First-principles data

## monoclinic Rb2PbTh2Te6 in C2/m, at 300 K
r2SCAN+rVV10 results
cubic-to-harmonic force ratio in percent at classical thermal displacements: 23
Γ_4ph as a percentage of Γ_total for heat-carrying phonons: 10
Wigner coherence term as a percentage of total κL: 10

## Ca2NiCoSi4O12 in C2, at 300 K
r2SCAN+U results
cubic-to-harmonic force ratio in percent at classical thermal displacements: 14
Γ_4ph as a percentage of Γ_total for heat-carrying phonons: 7
Wigner coherence term as a percentage of total κL: 8

## Y3Fe2Al3O12 garnet, at 600 K
r2SCAN+U results
cubic-to-harmonic force ratio in percent at classical thermal displacements: 20
Γ_4ph as a percentage of Γ_total for heat-carrying phonons: 6
Wigner coherence term as a percentage of total κL: 32

## monoclinic Sm2OS2 in P21/c, at 600 K
r2SCAN meta-GGA results
cubic-to-harmonic force ratio in percent at classical thermal displacements: 22
Γ_4ph as a percentage of Γ_total for heat-carrying phonons: 7
Wigner coherence term as a percentage of total κL: 17